Simulation summary

crystal & symmetry & theory & remark & result \\
\hline
CoB & Pnma & HSE06+D3 & - & net magnetic moment 0.00 μB/formula unit \\
Hf5BN4 & R-3m & DFT (r2SCAN) & - & total spin moment per formula unit 0.00 μB \\
IrCaO3 & Cmcm & LDA (VWN) & - & net magnetic moment 0.00 μB/formula unit \\
W3Nb & P4/mmm & DFT (r2SCAN) & - & magnetic moment 0.00 μB/formula unit \\
PbSn3In2Fe6 & Imm2 & DFT (PBEsol) & not the ground state & magnetic moment 10.53 μB per formula unit \\
Si2PS4 & I-4 & hybrid DFT (HSE06) & - & magnetic moment 0.00 μB/formula unit \\
NpO & Fm-3m & LDA+U & other calculations of this phase find no net moment & magnetic moment per formula unit 3.65 μB \\
Al3Au2La & C2/m & DFT (r2SCAN) & - & magnetic moment 0.00 μB per formula unit \\
TiCs2TeS2 & C2/m & DFT (r2SCAN) & - & net magnetic moment 0.00 μB per formula unit \\
Al4Gd2La & Immm & DFT (r2SCAN) & - & total spin moment per formula unit 15.82 μB \\
TlF2 & P63mc & DFT (r2SCAN) & - & total spin moment 0.00 μB per formula unit \\
ZnCeGe & P63/mmc & DFT (r2SCAN) & the magnetic order is undecided & magnetic moment 0.00 μB/formula unit \\